Simulation summary

| Crystal | Space group | Functional | Remark | Result |
|---|---|---|---|---|
| Y4Zr5W2C8 | P2/m, #10 | r2SCAN | - | total magnetic moment per formula unit 0.00 μB |
| BaMg3Ga2Ge2O10Cl2 | C2, #5 | r2SCAN | - | net magnetisation per formula unit 0.00 Bohr magnetons |
| Mg5VO6 | P-3m1, #164 | r2SCAN+U | - | net moment 0.00 μB/formula unit |
| La2Co | I4/mcm | r2SCAN | - | net moment per formula unit 0.00 μB |
| AgSnBSe4 | Pc, #7 | r2SCAN+rVV10 | - | magnetic moment 0.00 μB per formula unit |
| VFe3 | Pm-3m, #221 | MS-B86bl | doubtful; another spin order may be lower | net moment 2.84 μB/formula unit |
| Sc2CoGa | P4/mmm, #123 | r2SCAN | other calculations of this phase find no net moment | magnetic moment 0.78 μB/formula unit |
| LiTa3O8 | C2/c, #15 | r2SCAN | - | total moment μ_tot 0.00 μB per formula unit |